{"formula": "Cd2SnSiAs4", "sg": "Fmm2", "xc": "PBEsol", "unit cell volume [Å³]": 827.6, "number of formula units Z": 4}
{"formula": "ZrTa2Ir2Ga2", "sg": "R-3m", "xc": "r²SCAN", "volume of the unit cell (hexagonal axes, 21 atoms) [Å³]": 381.8, "volume per atom [Å³]": 18.18}
{"formula": "Li2Ag", "sg": "R3m", "xc": "MACE-MPA-0 (machine-learned potential)", "conventional cell volume (hexagonal axes) [Å³]": 160.3, "number of atoms in the cell": 9, "volume per atom [Å³]": 17.81}
{"formula": "Ti3Ru2In3", "sg": "P-62m", "xc": "HSE06", "cell volume (Z = 1) [Å³]": 139.6}
{"formula": "SrMgAu2Si2", "sg": "P-3m1", "xc": "r2SCAN+SOC", "unit cell volume (Z = 1) [Å³]": 121.0}
{"formula": "Ru6Co6Cu3Ni", "sg": "Fmm2", "xc": "PBEsol", "conventional cell volume (Z = 4) [Å³]": 754.5, "volume per atom [Å³]": 11.79}
{"formula": "delafossite PdCoO2", "sg": "R-3m", "xc": "PET-OMat-S (machine-learned potential)", "unit cell volume (hexagonal axes, 12 atoms) [Å³]": 126.1}
{"formula": "Ca2AsH", "sg": "P4/mmm", "xc": "PBE", "unit cell volume (Z = 1) [Å³]": 89.41, "volume per atom [Å³]": 22.35}
{"formula": "Rb8HBr4F3", "sg": "R-3m", "xc": "r2SCAN+rVV10", "cell volume (hexagonal axes) [Å³]": 1455, "number of formula units Z": 3}
{"formula": "Ir4AgCu", "sg": "Amm2", "xc": "PET-OMat-S (machine-learned potential)", "cell volume V (12 atoms) [Å³]": 175.7, "volume per atom [Å³]": 14.64}
{"formula": "Ga6PSb5", "sg": "P3m1", "xc": "LDA", "unit-cell volume [Å³]": 316.7, "number of formula units Z": 1}
{"formula": "Na2EuTa2O7", "sg": "I4/mmm", "xc": "r²SCAN", "cell volume V [Å³]": 314.6, "number of atoms in the cell": 24}
{"formula": "CaTaNO2", "sg": "P4mm", "xc": "MS0", "cell volume V [Å³]": 67.93, "number of formula units Z": 1}
{"formula": "BeCdSi2As4", "sg": "I-4", "xc": "r2SCAN+rVV10", "volume of the conventional unit cell [Å³]": 338.7, "number of formula units Z": 2}
{"formula": "L12 ScIr3", "sg": "Pm-3m", "xc": "TM", "unit cell volume (Z = 1) [Å³]": 59.72}
{"formula": "rutile magnesium fluoride", "sg": "P42/mnm", "xc": "PBE+D3(BJ)", "unit cell volume (Z = 2) [Å³]": 66.61}